r2SCAN meta-GGA gives Zn28In (I-43m, No. 217) an E_hull of 68 meV/atom, an E_coh per atom of 1.44 eV/atom, a DOS at E_F of 0.26 per eV per atom, a bare Sommerfeld coefficient of 18.0 mJ/(mol K²) and a ρ_calc of 7.48 g/cm3.